When Hg3CdSe2Te2 in R3m is calculated with PET-OMat-S (machine-learned potential), the volume of the conventional unit cell (hexagonal axes, 24 atoms) is 807.6 Å³.
We ran r²SCAN on ZnSiSbAs in I212121 and found that its cell volume V is 390.3 Å³, its number of formula units Z is 4 and its volume per atom is 24.39 Å³.
We ran rev-vdW-DF2 on Ga3InTe2SeS in Cm and found that its conventional cell volume is 455.1 Å³ and its number of atoms in the cell is 16.
We ran PET-OMAD-S (machine-learned potential) on MoSnNa2O6 in R-3 and found that its unit-cell volume (hexagonal axes, 30 atoms) is 351.8 Å³.
We ran vdW-DF3-opt2 on Nb2TiTe6 in C2/m and found that its cell volume (18 atoms) is 469.8 Å³ and its volume per atom is 26.10 Å³.
When LaPtAl in Pbcm is calculated with r²SCAN, the conventional cell volume (12 atoms) is 266.0 Å³.
When AlCuIr in Imma is calculated with DFT-LDA, the cell volume (12 atoms) is 149.5 Å³.
When Fe2ScNaO4 in P4/mmm is calculated with PET-OMat-S (machine-learned potential), the conventional cell volume is 96.49 Å³ and the number of formula units Z is 1.
When Zn2CaRb2S4 in C2/m is calculated with r²SCAN, the unit-cell volume (Z = 2) is 450.8 Å³.
When AuAgMg2O4 in Cmmm is calculated with SevenNet-0 (machine-learned potential), the unit cell volume (16 atoms) is 199.7 Å³ and the volume per atom is 12.48 Å³.
We ran r²SCAN on Cu4YCaSi4 in P4/mmm and found that its unit cell volume (Z = 1) is 157.8 Å³.
We ran vdW-DF-cx on PoSbBr in P3m1 and found that its unit cell volume (3 atoms) is 98.47 Å³.
We ran r²SCAN on NiGeTe in Pca21 and found that its cell volume V is 223.2 Å³, its number of formula units Z is 4 and its volume per atom is 18.60 Å³.
When Cu2SmSi2 in I4/mmm is calculated with r²SCAN, the cell volume is 160.2 Å³ and the number of atoms in the cell is 10.
When NiIrGd3 in C2/m is calculated with PBE+U, the volume of the unit cell is 478.8 Å³ and the number of atoms in the cell is 20.
When AuKS in Ccc2 is calculated with HSEsol, the unit cell volume is 1343 Å³ and the number of atoms in the cell is 48.
We ran GGA-PBEsol on CsF in P63/mmc and found that its unit cell volume (4 atoms) is 127.2 Å³.
We ran r²SCAN on AuPdCa4 in Pmn21 and found that its unit cell volume is 334.4 Å³, its number of atoms in the cell is 12 and its volume per atom is 27.87 Å³.
When chalcopyrite CdSiSb2 is calculated with r²SCAN, the cell volume is 486.4 Å³, the number of formula units Z is 4 and the volume per atom is 30.40 Å³.
When ZrGeSi in Cmcm is calculated with GGA-PBEsol, the volume of the conventional unit cell (12 atoms) is 204.7 Å³ and the volume per atom is 17.06 Å³.
When Ga3Cu2Sr in P6/mmm is calculated with GGA-PBEsol, the unit-cell volume is 103.2 Å³ and the number of atoms in the cell is 6.
When Al2ZnS4 in I-4 is calculated with r²SCAN+rVV10, the conventional cell volume is 287.4 Å³ and the number of atoms in the cell is 14.
When Hg4STe2Se in Pmm2 is calculated with RPBE, the unit cell volume (8 atoms) is 272.3 Å³ and the volume per atom is 34.04 Å³.
When Rb2AgFeF6 in Fm-3m is calculated with r²SCAN+U, the volume of the unit cell is 650.4 Å³ and the number of atoms in the cell is 40.